{"formula": "Ga7AlP3As5", "sg": "Cm", "case": "Bi substituting for As (site 4 of 5), 1 in 10", "xc": "DSH", "calculated largest energy gap near the Fermi level [eV]": 1.455, "calculated HOMO-LUMO energy gap ΔE_HL [eV]": 1.455}
{"formula": "SnSi7Ge8", "sg": "Amm2", "case": "neutral Sn-on-Si antisite (site 2 of 4), 32-atom cell", "xc": "RS-DDH", "calculated largest energy gap near the Fermi level [eV]": 0.740, "calculated HOMO-LUMO energy gap ΔE_HL [eV]": 0.740}
{"formula": "InF3 (indium fluoride)", "sg": "#167", "case": "lead-for-indium substitution, -1.5% (0001) epitaxial strain, dopant fraction 1/8", "experiment": "undoped InF3 (R-3c): band gap = 8.2 eV", "xc": "HSE06@PBE", "calculated largest energy gap near the Fermi level [eV]": 3.191, "calculated HOMO-LUMO energy gap ΔE_HL [eV]": 1.127, "total spin moment m_s of the cell [μ_B]": 1, "largest on-site spin moment [μ_B]": 0.297}
{"formula": "Cd5ZnS3Te3", "sg": "Cm", "case": "neutral S-on-Te antisite (site 3 of 3), 36-atom cell", "xc": "DFT-r2SCAN", "calculated largest energy gap near the Fermi level [eV]": 1.052, "calculated HOMO-LUMO energy gap ΔE_HL [eV]": 1.052}
{"formula": "CsIn5S8", "sg": "C2/m", "case": "neutral S vacancy (site 2 of 4), 28-atom cell", "xc": "DD-RSH-CAM", "calculated largest energy gap near the Fermi level [eV]": 1.920, "calculated HOMO-LUMO energy gap ΔE_HL [eV]": 1.920}
{"formula": "InGa2Al4N7 (indium gallium aluminum nitride)", "sg": "#160", "case": "neutral aluminum vacancy defect (site 4 of 4), 42-atom host supercell", "xc": "mBEEF", "remark": "doubtful: the moment doesn't fit the electron count, so bands are partly filled on this k-mesh", "calculated largest energy gap near the Fermi level [eV]": 0.750, "calculated HOMO-LUMO energy gap ΔE_HL [eV]": 0.000}
{"formula": "Sc4Al3N7 (scandium aluminum nitride)", "sg": "#8", "case": "neutral scandium vacancy defect (site 2 of 4), 42-atom host supercell", "xc": "optB88-vdW", "remark": "doubtful: the moment doesn't fit the electron count, so bands are partly filled on this k-mesh", "calculated largest energy gap near the Fermi level [eV]": 0.761, "calculated HOMO-LUMO energy gap ΔE_HL [eV]": 0.000}
{"formula": "Zn3Al2Zr3N8 (zinc aluminum zirconium nitride)", "sg": "#8", "case": "phosphorus-for-nitrogen substitution (site 5 of 6), 1 out of 16", "xc": "MN12-SX", "calculated largest energy gap near the Fermi level [eV]": 2.040, "calculated HOMO-LUMO energy gap ΔE_HL [eV]": 2.040}
{"formula": "Cd2Zn4STe5", "sg": "P1", "case": "Al substituting for Zn (site 2 of 4), 1 in 8", "xc": "EV93", "calculated largest energy gap near the Fermi level [eV]": 1.302, "calculated HOMO-LUMO energy gap ΔE_HL [eV]": 0.000}
{"formula": "Ba3In2O5Cl2", "sg": "#139", "case": "sulfur-for-chlorine substitution, 1 out of 4", "xc": "DFT-HSE06", "calculated largest energy gap near the Fermi level [eV]": 2.247, "calculated HOMO-LUMO energy gap ΔE_HL [eV]": 0.000, "total spin moment m_s of the cell [μ_B]": 1, "largest on-site spin moment [μ_B]": 0.367}
{"formula": "InSiTe3", "case": "sheet", "xc": "DFT-PBEsol", "calculated largest energy gap near the Fermi level [eV]": 0.855, "calculated HOMO-LUMO energy gap ΔE_HL [eV]": 0.855}
{"formula": "InGaPSb", "sg": "#24", "xc": "DFT-HSE06", "calculated largest energy gap near the Fermi level [eV]": 1.003, "calculated HOMO-LUMO energy gap ΔE_HL [eV]": 1.003}
{"formula": "InGa5Te3Se3", "case": "sheet", "xc": "PBEsol+D3", "calculated largest energy gap near the Fermi level [eV]": 1.570, "calculated HOMO-LUMO energy gap ΔE_HL [eV]": 1.570}
{"formula": "YVO4", "sg": "Cmcm", "experiment": "YVO4 (I41/amd): band gap = 3.8 eV", "xc": "HSEsol", "calculated largest energy gap near the Fermi level [eV]": 4.989, "calculated HOMO-LUMO energy gap ΔE_HL [eV]": 4.989}
{"formula": "Ag2H2OFI", "sg": "P21", "case": "Cl substituting for F, 1 in 4", "xc": "DFT-HSE06", "remark": "doubtful", "calculated largest energy gap near the Fermi level [eV]": 2.849, "calculated HOMO-LUMO energy gap ΔE_HL [eV]": 2.849}